When AlCo<sub>2</sub>Ga [#225] is calculated with LDA, the unit cell volume is 178.0 Å³ and the number of formula units Z is 4.
When rock-salt MgSe [Fm-3m] is calculated with PBEsol, the unit cell volume (8 atoms) is 161.7 Å³.
When HfPtS<sub>2</sub>Se<sub>2</sub> [#10] is calculated with PBE+D3(BJ), the unit cell volume (6 atoms) is 128.4 Å³.
When trigonal Se [P3221] is calculated with PET-OMAD-S+D3(BJ) (machine-learned potential), the unit cell volume is 67.20 Å³ and the number of atoms in the cell is 3.
When Rb4KH5 [R-3m] is calculated with PBEsol, the unit cell volume (hexagonal axes) is 755.8 Å³ and the number of formula units Z is 3.
We ran SOGGA11 on Li<sub>8</sub>Pt [#139] and found that its unit cell volume is 263.7 Å³ and its number of formula units Z is 2.
We ran HSE06 on CsNaPo [P4/nmm] and found that its unit cell volume (Z = 2) is 260.6 Å³ and its volume per atom is 43.43 Å³.
We ran PET-MAD-S 1.6 (machine-learned potential) on Si<sub>6</sub>V<sub>2</sub>W [#21] and found that its unit cell volume (Z = 2) is 228.3 Å³.
When Mn<sub>2</sub>O<sub>8</sub>Sr<sub>3</sub> [#166] is calculated with PET-OMat-S (machine-learned potential), the unit cell volume (hexagonal axes) is 555.1 Å³, the number of formula units Z is 3 and the volume per atom is 14.23 Å³.
When Al<sub>2</sub>Co<sub>4</sub>NbTi [#166] is calculated with PBE, the unit cell volume (hexagonal axes) is 308.3 Å³ and the number of atoms in the cell is 24.
When AlN<sub>4</sub>PZn<sub>2</sub> [#82] is calculated with MACE-MPA-0 (machine-learned potential), the unit cell volume is 170.8 Å³ and the number of atoms in the cell is 16.
When AgAlS<sub>2</sub> [#166] is calculated with HSE06, the unit cell volume (hexagonal axes, 12 atoms) is 237.2 Å³.
When AlF<sub>6</sub>In<sub>2</sub>Na [#225] is calculated with r2SCAN, the unit cell volume is 571.6 Å³ and the number of atoms in the cell is 40.
We ran PBEsol on IrNiCuAg4 [Cm] and found that its unit cell volume (Z = 2) is 203.9 Å³.
We ran PBE on PdAuGa2 [P21] and found that its unit cell volume (Z = 2) is 131.1 Å³.
When As<sub>2</sub>BrClSr<sub>4</sub> [#10] is calculated with vdW-DF3-opt1, the unit cell volume (8 atoms) is 247.6 Å³.
When AlGaN<sub>3</sub>Y [#9] is calculated with PET-OMat-S (machine-learned potential), the unit cell volume is 313.6 Å³ and the number of atoms in the cell is 24.
We ran LDA on GdPd<sub>3</sub> [#221] and found that its unit cell volume is 65.48 Å³, its number of formula units Z is 1 and its volume per atom is 16.37 Å³.
When Ag<sub>17</sub>Cu<sub>3</sub> [#1] is calculated with r2SCAN+rVV10, the unit cell volume is 323.2 Å³ and the number of atoms in the cell is 20.
We ran HSE06+D3 on CdIn2SiSb4 [I-42m] and found that its unit cell volume (16 atoms) is 496.6 Å³.
We ran MACE-MPA-0 (machine-learned potential) on YSc3InN5 [Imm2] and found that its unit cell volume is 249.1 Å³ and its number of atoms in the cell is 20.
We ran LDA on half-Heusler LiCdP [F-43m] and found that its unit cell volume (Z = 4) is 212.0 Å³.
We ran PBE on beta-BaCu<sub>2</sub>S<sub>2</sub> and found that its unit cell volume is 193.5 Å³, its number of formula units Z is 2 and its volume per atom is 19.35 Å³.
When RbS<sub>4</sub>Tl [#1] is calculated with r2SCAN+rVV10, the unit cell volume is 171.0 Å³ and the number of atoms in the cell is 6.
When HfIr<sub>2</sub>Zr [#63] is calculated with r2SCAN, the unit cell volume is 289.4 Å³, the number of formula units Z is 4 and the volume per atom is 18.09 Å³.
We ran PBE on BIn<sub>3</sub>N<sub>4</sub> [#6] and found that its unit cell volume is 106.4 Å³ and its number of atoms in the cell is 8.
We ran r2SCAN on LaYO3 [R-3c] and found that its unit cell volume (hexagonal axes) is 463.3 Å³, its number of atoms in the cell is 30 and its volume per atom is 15.44 Å³.
We ran r2SCAN on Cd<sub>4</sub>S<sub>3</sub>Se [#8] and found that its unit cell volume (16 atoms) is 419.3 Å³ and its volume per atom is 26.21 Å³.
When Ba<sub>4</sub>PSb [#63] is calculated with r2SCAN+SOC, the unit cell volume is 956.4 Å³ and the number of formula units Z is 4.
We ran r2SCAN on Ga<sub>3</sub>Pt<sub>4</sub>Y<sub>2</sub>Zn [#115] and found that its unit cell volume (Z = 1) is 182.0 Å³.
We ran PBE on rhombohedral perovskite AlO<sub>3</sub>Pr and found that its unit cell volume (hexagonal axes, 30 atoms) is 325.0 Å³.
When I<sub>3</sub>SnTl [#148] is calculated with HISS, the unit cell volume (hexagonal axes) is 1438 Å³, the number of formula units Z is 6 and the volume per atom is 47.94 Å³.